When Mo₆MnFeAl₄C₄ (Cm) (+1.6% strain applied along the [010] axis) is calculated with PBEsol, the longest distance from Mn to its first shell of neighbours is 1.946 Å and the mean transverse strain is -0.415 %.